Simulation summary

* clathrate-I Si: r2SCAN phonon contribution to the Helmholtz free energy (T = 50 K) 61 meV/atom, phonon contribution to the Helmholtz free energy (T = 100 K) 60 meV/atom, phonon contribution to the Helmholtz free energy (T = 200 K) 51 meV/atom, phonon contribution to the Helmholtz free energy (T = 298 K) 35 meV/atom, phonon contribution to the Helmholtz free energy (T = 600 K) -51 meV/atom, phonon contribution to the Helmholtz free energy (T = 1000 K) -222 meV/atom
* HgIn (R-3m, #166): r2SCAN phonon contribution to the Helmholtz free energy (T = 50 K) 7 meV/atom, phonon contribution to the Helmholtz free energy (T = 100 K) -7 meV/atom, phonon contribution to the Helmholtz free energy (T = 200 K) -52 meV/atom, phonon contribution to the Helmholtz free energy (T = 298 K) -109 meV/atom, phonon contribution to the Helmholtz free energy (T = 600 K) -329 meV/atom, phonon contribution to the Helmholtz free energy (T = 1000 K) -680 meV/atom
* AuCoF6 (P-1, #2): r2SCAN+U+rVV10 phonon contribution to the Helmholtz free energy (T = 50 K) 53 meV/atom, phonon contribution to the Helmholtz free energy (T = 100 K) 51 meV/atom, phonon contribution to the Helmholtz free energy (T = 200 K) 37 meV/atom, phonon contribution to the Helmholtz free energy (T = 298 K) 14 meV/atom, phonon contribution to the Helmholtz free energy (T = 600 K) -93 meV/atom, phonon contribution to the Helmholtz free energy (T = 1000 K) -291 meV/atom
* AgHgIS (Pmma, #51): r2SCAN+rVV10 phonon contribution to the Helmholtz free energy (T = 50 K) 18 meV/atom, phonon contribution to the Helmholtz free energy (T = 100 K) 8 meV/atom, phonon contribution to the Helmholtz free energy (T = 200 K) -27 meV/atom, phonon contribution to the Helmholtz free energy (T = 298 K) -73 meV/atom, phonon contribution to the Helmholtz free energy (T = 600 K) -259 meV/atom, phonon contribution to the Helmholtz free energy (T = 1000 K) -564 meV/atom
* Ba3NbF10 (Cmcm): r2SCAN phonon contribution to the Helmholtz free energy (T = 50 K) 43 meV/atom, phonon contribution to the Helmholtz free energy (T = 100 K) 41 meV/atom, phonon contribution to the Helmholtz free energy (T = 200 K) 26 meV/atom, phonon contribution to the Helmholtz free energy (T = 298 K) 2 meV/atom, phonon contribution to the Helmholtz free energy (T = 600 K) -113 meV/atom, phonon contribution to the Helmholtz free energy (T = 1000 K) -323 meV/atom
* ordered Ge0.75Si0.25 (P-4m2, #115): r2SCAN phonon contribution to the Helmholtz free energy (T = 50 K) 42 meV/atom, phonon contribution to the Helmholtz free energy (T = 100 K) 39 meV/atom, phonon contribution to the Helmholtz free energy (T = 200 K) 24 meV/atom, phonon contribution to the Helmholtz free energy (T = 298 K) 0.0 meV/atom, phonon contribution to the Helmholtz free energy (T = 600 K) -115 meV/atom, phonon contribution to the Helmholtz free energy (T = 1000 K) -327 meV/atom
* γ-HTi (P42/mmc, #131): r2SCAN phonon contribution to the Helmholtz free energy (T = 50 K) 143 meV/atom, phonon contribution to the Helmholtz free energy (T = 100 K) 142 meV/atom, phonon contribution to the Helmholtz free energy (T = 200 K) 135 meV/atom, phonon contribution to the Helmholtz free energy (T = 298 K) 123 meV/atom, phonon contribution to the Helmholtz free energy (T = 600 K) 61 meV/atom, phonon contribution to the Helmholtz free energy (T = 1000 K) -63 meV/atom
* BaCoNd2S5 (I4/mcm, #140): r2SCAN phonon contribution to the Helmholtz free energy (T = 50 K) 31 meV/atom, phonon contribution to the Helmholtz free energy (T = 100 K) 27 meV/atom, phonon contribution to the Helmholtz free energy (T = 200 K) 7 meV/atom, phonon contribution to the Helmholtz free energy (T = 298 K) -23 meV/atom, phonon contribution to the Helmholtz free energy (T = 600 K) -160 meV/atom, phonon contribution to the Helmholtz free energy (T = 1000 K) -400 meV/atom
* EuBi2S4 (Pnma): r2SCAN phonon contribution to the Helmholtz free energy (T = 50 K) 25 meV/atom, phonon contribution to the Helmholtz free energy (T = 100 K) 19 meV/atom, phonon contribution to the Helmholtz free energy (T = 200 K) -6 meV/atom, phonon contribution to the Helmholtz free energy (T = 298 K) -42 meV/atom, phonon contribution to the Helmholtz free energy (T = 600 K) -196 meV/atom, phonon contribution to the Helmholtz free energy (T = 1000 K) -460 meV/atom
* F3Rh (R-3c, #167): r2SCAN phonon contribution to the Helmholtz free energy (T = 50 K) 62 meV/atom, phonon contribution to the Helmholtz free energy (T = 100 K) 61 meV/atom, phonon contribution to the Helmholtz free energy (T = 200 K) 52 meV/atom, phonon contribution to the Helmholtz free energy (T = 298 K) 35 meV/atom, phonon contribution to the Helmholtz free energy (T = 600 K) -52 meV/atom, phonon contribution to the Helmholtz free energy (T = 1000 K) -225 meV/atom